Computed values

formula & space group & system & method & remark & result \\
\hline
fct iron platinum & - & - & r2SCAN & - & frequency of the lowest Γ-point optical mode (negative values denote imaginary frequencies) 162.1 cm⁻¹ \\
stillwellite-type BaBAsO5 & - & - & r2SCAN & - & powder SHG coefficient 0.05 pm/V; maximum SHG coefficient d for parallel pump and harmonic polarizations 0.07 pm/V; Miller coefficient 0.007 pm/V \\
Li4AlBO2N2 & Pmmn & - & HSE06 & - & calculated minimum vertical gap between the valence and conduction bands 5.04 eV \\
TlCuHfSe3 & Cmcm & - & r²SCAN + SOC & The undoped crystal's own electrons and holes change the coefficient by 10 μV/K or more up to 10¹⁸ per cm³ at 600 K and up to 10¹⁹ at 900 K, and the second set's often at heavier doping and lower temperature too. Those values hang on the gap, and on giving electrons and holes the same relaxation time. r2SCAN usually makes a gap too narrow. HSE06 gives these bands a gap of 1.19 eV & thermoelectric power of the undoped crystal at 900 K -17 μV K⁻¹ \\
K3Ce3PuS8 & R-3m & - & HSE06 & - & calculated electronic band gap 1.23 eV \\
Li5Sn2Bi & P4/mmm & - & r²SCAN+rVV10 & - & ratio of the second-largest to the largest principal plasma energy 1; flat-surface absorptance averaged over the solar spectrum 36 %; T_vis (daylight, 10 nm thick film) 35 %; plasmonic quality factor −ε1/ε2 at 1550 nm 1.48; 1550 nm reflectivity 79 %; reflectance difference between polarizations at 1550 nm 23 points \\
BaLa2PtO5 & P4/mbm & p-type transport & HSE06 + SOC & - & Seebeck coefficient S at T = 300 K and doping concentration 1e+18 cm⁻³ 671 μV K⁻¹; Seebeck coefficient S at T = 300 K and doping concentration 1e+19 cm⁻³ 473 μV K⁻¹; Seebeck coefficient S at T = 300 K and doping concentration 1e+20 cm⁻³ 281 μV K⁻¹; Seebeck coefficient S at T = 300 K and doping concentration 1e+21 cm⁻³ 124 μV K⁻¹ \\
ScMgCuAu & F-43m & - & r2SCAN & - & volume-normalized absorption cross section of a small nanosphere in water (400–700 nm) 31 μm²/μm³; volume-normalized absorption cross section of a small nanosphere in water (700–1350 nm) 3.7 μm²/μm³ \\
Ca2Cu3Si & Cm & - & r2SCAN & - & elastic constant C11 101 GPa; elastic constant C12 41.1 GPa; elastic constant C13 34.5 GPa; elastic constant C22 153 GPa; elastic constant C23 39.1 GPa; elastic constant C33 105 GPa \\
titanium niobium lead oxide glass (Nb/(Ti+Nb+Pb) = 0.14, Pb/(Ti+Nb+Pb) = 0.06) & - & - & r²SCAN+rVV10 & a learned potential made the glass & volumetric mass density 4.45 g/cm³ \\
P4/mbm KAlF4(001) on Pnma Ca2Ge(001) & - & - & r²SCAN+rVV10 with HSE06 band edges & - & band offset VBM(KAlF4) − VBM(Ca2Ge) -7.92 eV; band offset CBM(KAlF4) − CBM(Ca2Ge) 1.08 eV \\
Ca5AuPb4 & P4/mmm & - & r2SCAN & - & dNN(Ca–Au) 3.13 angstrom; dNN(Ca–Pb) 3.38 angstrom \\
Ge3Te2Se & P3m1 & - & r²SCAN and r²SCAN+rVV10 & signs depend on the cell's orientation & lattice contribution to the linear electro-optic coefficient r51 24.6 pm/V; lattice contribution to the linear electro-optic coefficient r22 -9.40 pm/V; lattice contribution to the linear electro-optic coefficient r13 2.78 pm/V; lattice contribution to the linear electro-optic coefficient r33 5.92 pm/V \\
ordered CdTe0.75S0.25 & Pmn2_1 & at 300 K & r²SCAN+rVV10 & - & 3rd-order/2nd-order force ratio in percent for thermal displacements with classical statistics 24; 100 × τ_4ph⁻¹/τ_total⁻¹ for heat-carrying modes 26; percentage of lattice thermal conductivity from wave-like tunnelling 4 \\
AgMgInSe3 & C222_1 & - & r²SCAN+rVV10 & - & crystal density 4.96 g/cm³; E_hull (compound itself excluded from the hull) 13 meV atom⁻¹; cohesive energy 3.43 eV per atom \\
Na3Mg2P5O16 & P2/c & - & r²SCAN shifted to the HSE06 gap & - & refractive index extrapolated to infinite wavelength 1.53; optical dielectric constant 2.33; index of refraction at 589 nm 1.54; long-wavelength Δn 0.015; Δn(589 nm) 0.015; Abbe value 83 \\
Ba3Ga4Ge2 & C2/m & - & r2SCAN & - & number of electrons in occupied 4s states per Ge atom 1.4; Ge 4s-band center vs. EF (occupied states) -8.66 eV; number of electrons in occupied 4p states per Ge atom 3.3; Ge 4p-band center vs. EF (occupied states) -2.52 eV \\
MgGa2GeN4 & I-42m & at 300 K & r2SCAN & - & wavenumber below which vibrational modes carry 50% of the heat current 96 cm⁻¹; wavenumber below which vibrational modes carry 90% of the heat current 167 cm⁻¹ \\
BaCa2As2 & P-3m1 & - & r²SCAN+rVV10 & - & specific isochoric heat capacity cv at T = 298 K 0.326 J/(g K) \\
PrAuSn & P6_3/mmc & - & r2SCAN & - & number of electrons in occupied 5p states per Sn atom 3.2; Sn 5p-band center vs. EF (occupied states) -2.57 eV \\
Pt5Zn2Al & Pbam & - & r2SCAN & - & ρλ along the worst axis 21.5 ×10⁻¹⁶ Ω m² \\
GaAlBAs3 & Cm & - & HLE17 & - & calculated electronic band gap 1.18 eV \\
La3Ni8P8 & P4/mmm & - & r2SCAN & - & magnetic moment 0.00 μB per atom \\
CaZrO3 (calcium zirconium trioxide) & R-3c & - & r2SCAN & without LO-TO splitting & highest phonon wavenumber at q = 0 (without LO–TO splitting) 793 cm⁻¹ \\
V2RuB2 & Cmmm & - & r2SCAN & - & reflectance at a wavelength of 450 nm 56 %; reflectance at a wavelength of 550 nm 56 %; reflectance at a wavelength of 633 nm 57 %; reflectance at a wavelength of 650 nm 57 % \\
Tb2Cu(SO4)2(TeO3)2 & P-1 & at 300 K & r2SCAN & - & lattice component of thermal conductivity (κl) 2.3 W m⁻¹ K⁻¹; isotopically pure κph 2.3 W m⁻¹ K⁻¹; κph with boundary scattering for 100 nm grains 1.8 W m⁻¹ K⁻¹; lattice component of thermal diffusivity 1.0 mm²/s; isochoric heat capacity per unit volume 2.20 MJ/(m³ K); heat-capacity-weighted relative anharmonic linewidth (% of phonon frequency) 2.4 \\
K2CaYbBi2 & P-4m2 & - & r²SCAN+rVV10 shifted to the HSE06 gap & - & no(589 nm) 2.53; index of refraction for c-polarized light (589 nm) 2.52 \\
Hf2Nb3N4 & P-3m1 & - & OFR2 & - & average volume per atom 12.0 Å^3/atom \\
GaVO4 & C2/m & holes & r²SCAN + SOC & - & Seebeck coefficient S at T = 900 K and doping concentration 1e+18 cm⁻³ 838 μV K⁻¹; Seebeck coefficient S at T = 900 K and doping concentration 1e+19 cm⁻³ 640 μV K⁻¹; Seebeck coefficient S at T = 900 K and doping concentration 1e+20 cm⁻³ 442 μV K⁻¹; Seebeck coefficient S at T = 900 K and doping concentration 1e+21 cm⁻³ 247 μV K⁻¹ \\
InAl3Ga2N6 & Cm & +3% biaxial strain in the (001) plane & PBEsol & - & frequency of the lowest Γ-point optical mode (negative values denote imaginary frequencies) 139.0 cm⁻¹; mean electronic dielectric constant ε∞ 5.653; static refractive index n(0) averaged over directions 2.377 \\
ZrIrSi & P-62m & - & r2SCAN & - & elastic constant C11 395 GPa; elastic constant C12 143 GPa; elastic constant C13 142 GPa; elastic constant C33 353 GPa; elastic constant C44 113 GPa \\
FeSn(PO4)2 & P2_1/m & - & HSE06 & - & calculated minimum vertical gap between the valence and conduction bands 2.25 eV; calculated electronic band gap Eg with SOC included 2.25 eV \\